hexagonal Mn5Ge3 (space group P63/mcm, #193)
functional: DFT (LDA)
net magnetic moment: 11.49 μB per formula unit

anatase TiO2 (space group I41/amd)
functional: r2SCAN+U
net magnetic moment: 0.00 μB/formula unit